Computed values

* GdAgAl [P-62m]: r2SCAN volume of the unit cell (Z = 3) 194.4 Å³
* orthorhombic SnZnCTe [I2₁2₁2₁]: PBE unit cell volume 358.4 Å³, number of atoms in the cell 16
* hexagonal MoHfN₂ [P-6m2]: PET-OMat-S (machine-learned potential) conventional cell volume (Z = 1) 43.74 Å³
* 3C-GeC: GFN1-xTB (tight binding) volume of the unit cell (Z = 4) 99.36 Å³
* triclinic PtC₁₀N₂H₁₀Cl₂ [P-1]: r²SCAN+rVV10 unit cell volume (25 atoms) 274.0 Å³, volume per atom 10.96 Å³
* tetragonal MnMo₂Hf [P4/nmm]: r2SCAN unit-cell volume (80 atoms) 1341 Å³, volume per atom 16.76 Å³
* hexagonal CsBrClF [P6₃mc]: HSE06 cell volume V 316.7 Å³, number of formula units Z 2
* rhombohedral TbNaSe₂ [R-3m]: r2SCAN unit cell volume (hexagonal axes, 12 atoms) 307.9 Å³
* GaAl [I4/mmm]: PBEsol unit cell volume 137.5 Å³, number of atoms in the cell 8, volume per atom 17.19 Å³
* orthorhombic PbTc₂Mo₇ [Cmcm]: r²SCAN+rVV10 unit cell volume 662.0 Å³, number of atoms in the cell 40
* layered hexagonal AlN: PBE unit cell volume (Z = 2) 39.76 Å³, volume per atom 9.940 Å³
* orthorhombic ordered ZnS₀.₂₅Te₀.₇₅ [Amm2]: r2SCAN cell volume V 419.4 Å³, number of atoms in the cell 16
* CaCu5-type Ni₅Y: MACE-MPA-0 (machine-learned potential) unit-cell volume (Z = 1) 82.04 Å³
* tetragonal AgGdSb₂ [P4/nmm]: r2SCAN cell volume V (8 atoms) 199.5 Å³
* cubic Mn₃Si [Pm-3n]: PBEsol unit cell volume 84.87 Å³, number of atoms in the cell 8, volume per atom 10.61 Å³
* rhombohedral ZnRh₄Zr₂Sc [R-3m]: PBEsol volume of the conventional unit cell (hexagonal axes, Z = 3) 383.0 Å³
* orthorhombic Sn₂Al₂Se₃S [Fmm2]: MACE-MPA-0 (machine-learned potential) cell volume V (32 atoms) 828.2 Å³
* fluorite-type CoSi2 [Fm-3m]: PBE unit cell volume (12 atoms) 155.1 Å³
* orthorhombic ordered Si₀.₅Ge₀.₂₅Sn₀.₂₅ [Pmma]: PBE volume of the unit cell 198.2 Å³, number of atoms in the cell 8
* orthorhombic NbHf₂TiO₈ [Pmmm]: SevenNet-0 (machine-learned potential) conventional cell volume (12 atoms) 145.4 Å³
* Sc2TaNbO8 [I-4]: r2SCAN volume of the conventional unit cell (24 atoms) 261.6 Å³
* monoclinic FeCu₂LiO₄ [C2/c]: r2SCAN unit-cell volume (Z = 4) 303.7 Å³
* orthorhombic PbK₂O₃ [Cmc2₁]: HSE06 unit cell volume 448.6 Å³, number of atoms in the cell 24
* Ca4Mg2Sb3As [Cm]: mBEEF volume of the conventional unit cell (20 atoms) 592.0 Å³, volume per atom 29.60 Å³